With r2SCAN, we obtain for ZrTaGa [Imma] a cell volume V of 225.2 Å³ and a number of formula units Z of 4.
Calculations on C4H12I4N2 [P-1, no. 2] with r²SCAN+D3(BJ) yield a unit cell volume of 316.2 Å³ and a number of atoms in the cell of 22.
With optB86b-vdW, we obtain for platinous sulfide (PtS) [P42/mmc, no. 131] a unit cell volume (4 atoms) of 74.96 Å³ and a volume per atom of 18.74 Å³.
With r2SCAN, we obtain for Zr2Pd3AgIn2 [R3m, no. 160] a volume of the conventional unit cell (hexagonal axes, 24 atoms) of 435.8 Å³.
Calculations on ordered Al0.5Ga0.5Co [Fm-3m, no. 225] with TPSS yield a unit cell volume of 183.0 Å³ and a number of atoms in the cell of 16.
With r2SCAN, we obtain for Sr2RhZn [R3m, no. 160] a volume of the unit cell (hexagonal axes, Z = 3) of 389.7 Å³.
Calculations on Cd3HgZn3Te7 [R3m, no. 160] with PET-MAD-S 1.6 (machine-learned potential) yield a cell volume V (hexagonal axes, 42 atoms) of 1357 Å³ and a volume per atom of 32.31 Å³.
Calculations on MgZnO2 [I-42d] with PBEsol yield a cell volume (16 atoms) of 189.6 Å³.
With HSE06, we obtain for NaLi2AgI4 [I-42m, no. 121] a cell volume of 583.9 Å³ and a number of formula units Z of 2.
With HSE06, we obtain for ScInZnSe3 [Cmcm, no. 63] a volume of the conventional unit cell (24 atoms) of 604.6 Å³.
With LDA, we obtain for chalcopyrite Ga0.5In0.5As a unit cell volume of 396.4 Å³ and a number of atoms in the cell of 16.
With LDA, we obtain for CsNaAuBi [Ama2, no. 40] a unit cell volume (16 atoms) of 559.1 Å³.
With r2SCAN, we obtain for LiZn2AlSe4 [I-4] a volume of the unit cell (Z = 2) of 363.8 Å³ and a volume per atom of 22.74 Å³.
Calculations on KCd2F5 [Immm, no. 71] with r2SCAN yield a unit-cell volume (Z = 2) of 233.4 Å³ and a volume per atom of 14.59 Å³.
Calculations on LiInB2C2 [P-3m1, no. 164] with PBEsol yield a cell volume V (6 atoms) of 59.36 Å³.
Calculations on anhydrous lithium hydroxide (LiOH) [Imm2, no. 44] with r²SCAN+rVV10 yield a unit-cell volume of 42.18 Å³, a number of atoms in the cell of 6 and a volume per atom of 7.030 Å³.
With PBE0, we obtain for LiLuO2 [P2/m, no. 10] a unit cell volume (8 atoms) of 100.7 Å³.
With PBEsol, we obtain for Rh4Pd3PtO8 [R-3m, no. 166] a unit cell volume (hexagonal axes) of 565.0 Å³ and a number of atoms in the cell of 48.
Calculations on M-yttrium orthotantalate with PBEsol yield a conventional cell volume (Z = 4) of 290.2 Å³ and a volume per atom of 12.09 Å³.
With PBE+U, we obtain for AgNiTaO4 [P4322, no. 95] a conventional cell volume (Z = 4) of 356.4 Å³.
With MS2, we obtain for cubic monostrontium ruthenate (remark: not the ground state) a volume of the unit cell of 61.49 Å³, a number of formula units Z of 1 and a volume per atom of 12.30 Å³.
With r²SCANh, we obtain for KCu2TaSe4 [Ama2, no. 40] a cell volume of 842.9 Å³, a number of formula units Z of 4 and a volume per atom of 26.34 Å³.
Calculations on TaWAs2 [Imm2, no. 44] with r2SCAN yield a volume of the unit cell (8 atoms) of 134.1 Å³.
Calculations on Pt2Ag4Au3 [C2/m, no. 12] with r2SCAN yield a unit-cell volume (18 atoms) of 302.0 Å³ and a volume per atom of 16.78 Å³.
With r2SCAN, we obtain for A15 Nb3Pb [Pm-3n, no. 223] a unit cell volume (Z = 2) of 153.3 Å³.
Calculations on PtNi5 [C2/m, no. 12] with SevenNet-l3i5 (machine-learned potential) yield a unit cell volume of 142.1 Å³ and a number of formula units Z of 2.
Calculations on Cu2InF6 [P-1, no. 2] with r²SCAN+U yield a unit cell volume (Z = 2) of 232.4 Å³.
Calculations on As2OS2 [P1, no. 1] with r²SCAN+D3(BJ) yield a cell volume V of 206.8 Å³ and a number of atoms in the cell of 10.
Calculations on GeSiN2O [Cc] with PBEsol yield a volume of the unit cell (Z = 4) of 257.9 Å³.
Calculations on CdSc2S4 thiospinel with B3LYP yield a cell volume (Z = 8) of 1295 Å³ and a volume per atom of 23.12 Å³.
With OFR2, we obtain for CuAsSe [P-3m1, no. 164] a cell volume (6 atoms) of 127.0 Å³.
With rVV10, we obtain for Ag8CuSn3 [P3m1, no. 156] a unit cell volume (Z = 1) of 243.7 Å³.